{"formula": "PbZn2P2O8", "sg": "P21/c, No. 14", "xc": "r2SCAN meta-GGA", "volume of the conventional unit cell (52 atoms) [Å³]": 726.4}
{"formula": "B5P2AsBiSb", "sg": "P1", "xc": "PET-OMat-S (machine-learned potential)", "volume of the conventional unit cell (10 atoms) [Å³]": 149.2}
{"formula": "ScHfGe4", "sg": "Amm2", "xc": "PET-OMat-S (machine-learned potential)", "volume of the conventional unit cell (12 atoms) [Å³]": 220.1}
{"formula": "ordered GaTe0.75Se0.25", "sg": "Pm, No. 6", "xc": "r2SCAN+D3(BJ)", "volume of the conventional unit cell (8 atoms) [Å³]": 232.3, "volume per atom [Å³]": 29.04}
{"formula": "In2SSe2", "sg": "Imm2", "xc": "r2SCAN meta-GGA", "volume of the conventional unit cell [Å³]": 290.1, "number of atoms in the cell": 10}
{"formula": "ordered Zr0.5Ti0.5O2", "sg": "P4/nbm, No. 125", "xc": "DFT (PBEsol)", "volume of the conventional unit cell (12 atoms) [Å³]": 124.5}
{"formula": "CaVO2", "sg": "R-3m", "xc": "r2SCANh", "volume of the conventional unit cell (hexagonal axes, Z = 3) [Å³]": 137.9}
{"formula": "B4PAsSb2", "sg": "I-42m, No. 121", "xc": "DFT (PBEsol)", "volume of the conventional unit cell [Å³]": 241.4, "number of formula units Z": 2, "volume per atom [Å³]": 15.09}
{"formula": "YOBr", "sg": "R-3m, No. 166", "xc": "r2SCAN+D3(BJ)", "volume of the conventional unit cell (hexagonal axes) [Å³]": 375.2, "number of formula units Z": 6}
{"formula": "V2Ce", "sg": "P6/mmm, No. 191", "xc": "r2SCAN meta-GGA", "volume of the conventional unit cell [Å³]": 56.32, "number of atoms in the cell": 3, "volume per atom [Å³]": 18.77}
{"formula": "AlPdZr", "sg": "Imma, No. 74", "xc": "r2SCAN meta-GGA", "volume of the conventional unit cell (12 atoms) [Å³]": 204.6, "volume per atom [Å³]": 17.05}
{"formula": "Ru3LiSi2", "sg": "P4/mmm", "xc": "PET-MAD-S 1.6 (machine-learned potential)", "volume of the conventional unit cell [Å³]": 74.13, "number of formula units Z": 1}
{"formula": "LiCdGa", "sg": "Pnma", "xc": "r2SCAN meta-GGA", "volume of the conventional unit cell [Å³]": 210.8, "number of formula units Z": 4}
{"formula": "ZnMn7N2", "sg": "P4/mmm, No. 123", "xc": "r2SCAN meta-GGA", "volume of the conventional unit cell [Å³]": 121.8, "number of formula units Z": 1, "volume per atom [Å³]": 12.18}
{"formula": "HgF", "sg": "I4/mmm, No. 139", "xc": "rVV10", "volume of the conventional unit cell [Å³]": 151.4, "number of atoms in the cell": 8}
{"formula": "MoCrC", "sg": "P3m1, No. 156", "xc": "DFT (PBE)", "volume of the conventional unit cell (3 atoms) [Å³]": 33.73, "volume per atom [Å³]": 11.24}